{"compound": "yttrium tantalate (YTaO4)", "space_group": "Cmc2_1, #36", "method": "r2SCAN", "cell volume [Å³]": 315.6, "number of atoms in the cell": 24}
{"compound": "Cs2OsO2Cl4", "space_group": "C2/m, #12", "method": "BEEF-vdW", "cell volume V [Å³]": 533.3, "number of formula units Z": 2}
{"compound": "ZrTiAu2In4", "space_group": "Cmmm, #65", "method": "r2SCAN", "cell volume [Å³]": 318.6, "number of formula units Z": 2}
{"compound": "Mo2Ag2CuAl3", "space_group": "P4mm, #99", "method": "HSE06", "conventional cell volume [Å³]": 121.5, "number of atoms in the cell": 8}
{"compound": "ZnZr3", "space_group": "Pmmn, #59", "method": "PBEsol", "volume of the conventional unit cell (8 atoms) [Å³]": 159.9, "volume per atom [Å³]": 19.99}
{"compound": "ZrSi2C3", "space_group": "Imm2", "method": "r2SCAN-L", "unit cell volume (Z = 2) [Å³]": 145.6}
{"compound": "Ge2TeI2", "space_group": "R-3m, #166", "method": "r2SCAN", "unit cell volume (hexagonal axes) [Å³]": 497.8, "number of formula units Z": 3}
{"compound": "Cd3HgS2Se2", "space_group": "R3m", "method": "r2SCAN+D3(BJ)-ATM", "unit cell volume (hexagonal axes, 24 atoms) [Å³]": 645.8, "volume per atom [Å³]": 26.91}